Task: estimate the PBEsol+DMFT result for the (10$\bar{1}$1) surface of NbMo$_6$ (R$\bar{3}$m) (thickness t = 7.6 Å).
Answer: electronic heat capacity coefficient 19.985 mJ/(mol K²)

Q: What does r2SCAN give for Y$_3$RuZn$_2$ (P4/mmm)?
A: The energy above the ground-state hull is 6 meV atom⁻¹, the cohesive energy (E$_{coh}$) is 3.99 eV/atom, the total density of states (TDOS) at E$_F$ is 0.71 per eV per atom, the band-structure Sommerfeld coefficient γ$_{band}$ is 10.02 mJ/(mol K²) and the ρ is 6.38 g/cc.

Task: estimate the r2SCAN result for NaCoVSe$_3$ (P2$_1$/m).
Answer: energy above the ground-state hull 24 meV atom⁻¹, cohesive energy (E$_{coh}$) 3.85 eV/atom, total density of states (TDOS) at E$_F$ 0.27 per eV per atom, band-structure Sommerfeld coefficient γ$_{band}$ 3.84 mJ/(mol K²) and ρ 5.02 g/cc

Q: What does r2SCAN+rVV10 give for In$_6$Se$_7$ (P2$_1$/m)?
A: The constant-volume heat capacity at 50 K is 152 J/(mol K), the constant-volume heat capacity at 100 K is 252 J/(mol K), the constant-volume heat capacity at 200 K is 303 J/(mol K), the constant-volume heat capacity at 298 K is 315 J/(mol K), the constant-volume heat capacity at 600 K is 321 J/(mol K) and the constant-volume heat capacity at 1000 K is 324 J/(mol K).

Q: What does r2SCAN give for Mg3Au2Zn2P4 (P-3m1)?
A: The energy above the ground-state hull is 151 meV atom⁻¹, the cohesive energy (E$_{coh}$) is 2.96 eV/atom, the total density of states (TDOS) at E$_F$ is 0.11 per eV per atom, the band-structure Sommerfeld coefficient γ$_{band}$ is 2.8 mJ/(mol K²), the ρ is 6.02 g/cc and the ΔE$_f$ with SOC is -0.381 eV/atom.

Task: estimate the r2SCAN result for Cr$_9$Ru$_4$ (R$\bar{3}$m).
Answer: energy above the ground-state hull 278 meV atom⁻¹, cohesive energy (E$_{coh}$) 4.07 eV/atom, total density of states (TDOS) at E$_F$ 1.00 per eV per atom, band-structure Sommerfeld coefficient γ$_{band}$ 30.7 mJ/(mol K²) and ρ 9.02 g/cc

Q: What does r2SCAN+rVV10 give for Sr2GaBi4 (I4/mmm)?
A: The energy above the ground-state hull is 103 meV atom⁻¹, the cohesive energy (E$_{coh}$) is 2.97 eV/atom, the total density of states (TDOS) at E$_F$ is 0.35 per eV per atom, the band-structure Sommerfeld coefficient γ$_{band}$ is 5.81 mJ/(mol K²), the ρ is 7.81 g/cc and the ΔE$_f$ with SOC is -0.540 eV/atom.

Q: What does r2SCAN give for Cu$_4$Au$_3$Al$_2$ (P$\bar{1}$)?
A: The energy above the ground-state hull is 25 meV atom⁻¹, the cohesive energy (E$_{coh}$) is 3.87 eV/atom, the total density of states (TDOS) at E$_F$ is 0.29 per eV per atom, the band-structure Sommerfeld coefficient γ$_{band}$ is 6.12 mJ/(mol K²), the ρ is 11.75 g/cc and the ΔE$_f$ with SOC is -0.219 eV/atom.

Task: estimate the r2SCAN+rVV10 result for AgAl$_2$Te$_4$ (P$\bar{4}$2m).
Answer: energy above the ground-state hull 49 meV atom⁻¹, cohesive energy (E$_{coh}$) 3.32 eV/atom, total density of states (TDOS) at E$_F$ 0.45 per eV per atom, band-structure Sommerfeld coefficient γ$_{band}$ 7.42 mJ/(mol K²), ρ 5.12 g/cc and ΔE$_f$ with SOC -0.364 eV/atom

Task: estimate the PBEsol+DMFT result for CoAu$_4$Mg$_3$ (I4/mmm).
Answer: electronic heat capacity coefficient 41.536 mJ/(mol K²)

Task: estimate the PBEsol result for RuPt (P4/nmm).
Answer: lowest optical phonon frequency at Γ (imaginary shown as negative) 95.04 cm^-1, directionally averaged linear coefficient of thermal expansion (CTE) at 300 K 7.144 10⁻⁶/K, Grüneisen coefficient at a temperature of 300 K 2.351, molar heat capacity at constant pressure and 300 K 49.34 J/(mol K) and entropy at 298.15 K 67.80 J/(mol K)

Q: What does r2SCAN give for Zn$_2$PN$_3$ (Cmc2$_1$)?
A: The phonon entropy at 50 K is 4.2 J/(mol K), the phonon entropy at 100 K is 21.0 J/(mol K), the phonon entropy at 200 K is 59.4 J/(mol K), the phonon entropy at 298 K is 94.2 J/(mol K), the phonon entropy at 600 K is 175.8 J/(mol K) and the phonon entropy at 1000 K is 246.6 J/(mol K).

Q: What does r2SCAN give for Zr$_2$TiRh$_3$ (Immm)?
A: The energy above the ground-state hull is 0.0 meV atom⁻¹, the cohesive energy (E$_{coh}$) is 6.28 eV/atom, the total density of states (TDOS) at E$_F$ is 0.39 per eV per atom, the band-structure Sommerfeld coefficient γ$_{band}$ is 5.58 mJ/(mol K²) and the ρ is 8.79 g/cc.

Task: estimate the PBEsol+DMFT result for Fe$_4$Al$_3$ (I4/mmm) (+3% uniaxial deformation along [001]).
Answer: electronic heat capacity coefficient 192.36 mJ/(mol K²)

Q: What does r2SCAN give for ZnSc$_2$S$_4$ (Fd$\bar{3}$m)?
A: The constant-volume heat capacity at 50 K is 29.4 J/(mol K), the constant-volume heat capacity at 100 K is 84.0 J/(mol K), the constant-volume heat capacity at 200 K is 139.3 J/(mol K), the constant-volume heat capacity at 298 K is 156.8 J/(mol K), the constant-volume heat capacity at 600 K is 170.1 J/(mol K) and the constant-volume heat capacity at 1000 K is 172.9 J/(mol K).

Task: estimate the r2SCAN, harmonic, at constant volume result for PdAl$_2$ (Fm$\bar{3}$m).
Answer: harmonic heat capacity at 298 K by r2SCAN 68.4 J/(mol K)

Task: estimate the r2SCAN result for Mn$_3$CAs (Cmcm).
Answer: energy above the ground-state hull 61 meV atom⁻¹, cohesive energy (E$_{coh}$) 4.22 eV/atom, total density of states (TDOS) at E$_F$ 0.36 per eV per atom, band-structure Sommerfeld coefficient γ$_{band}$ 4.25 mJ/(mol K²) and ρ 6.77 g/cc

Q: What does r2SCAN give for LiLaMg$_2$Ge$_2$ (P$\bar{3}$m1)?
A: The energy above the ground-state hull is 0.0 meV atom⁻¹, the cohesive energy (E$_{coh}$) is 3.42 eV/atom, the total density of states (TDOS) at E$_F$ is 0.07 per eV per atom, the band-structure Sommerfeld coefficient γ$_{band}$ is 0.96 mJ/(mol K²) and the ρ is 4.37 g/cc.

Q: What does r2SCAN, harmonic, at constant volume give for Sr17LaCoTi6Ge2O36 (I4mm)?
A: The harmonic heat capacity at 298 K by r2SCAN is 1285 J/(mol K).

Task: estimate the r2SCAN result for Ti$_3$Zn$_3$C (Fd$\bar{3}$m).
Answer: constant-volume heat capacity at 50 K 26.6 J/(mol K), constant-volume heat capacity at 100 K 82.6 J/(mol K), constant-volume heat capacity at 200 K 133.7 J/(mol K), constant-volume heat capacity at 298 K 152.6 J/(mol K), constant-volume heat capacity at 600 K 168.0 J/(mol K) and constant-volume heat capacity at 1000 K 172.2 J/(mol K)

Q: What does r2SCAN give for Y$_5$Ga$_2$Te (I4/mcm)?
A: The energy above the ground-state hull is 41 meV atom⁻¹, the cohesive energy (E$_{coh}$) is 4.35 eV/atom, the total density of states (TDOS) at E$_F$ is 0.70 per eV per atom, the band-structure Sommerfeld coefficient γ$_{band}$ is 13.12 mJ/(mol K²), the ρ is 5.56 g/cc and the ΔE$_f$ with SOC is -0.776 eV/atom.

Task: estimate the r2SCAN, quasi-harmonic to first order, at constant pressure, with the electrons' part, if any result for FeCo$_4$Ga (C2/m).
Answer: heat capacity at constant pressure at 300 K (r2SCAN) 142.2 J/(mol K)

Q: What does r2SCAN+U give for KFe(SO4)2·H2O (P21/m)?
A: The phonon entropy at 50 K is 26 J/(mol K), the phonon entropy at 100 K is 81 J/(mol K), the phonon entropy at 200 K is 183 J/(mol K), the phonon entropy at 298 K is 266 J/(mol K), the phonon entropy at 600 K is 456 J/(mol K) and the phonon entropy at 1000 K is 621 J/(mol K).

Q: What does r2SCAN+rVV10 give for YC (C2/m)?
A: The energy above the ground-state hull is 107 meV atom⁻¹, the cohesive energy (E$_{coh}$) is 6.40 eV/atom, the total density of states (TDOS) at E$_F$ is 0.48 per eV per atom, the band-structure Sommerfeld coefficient γ$_{band}$ is 2.26 mJ/(mol K²) and the ρ is 4.68 g/cc.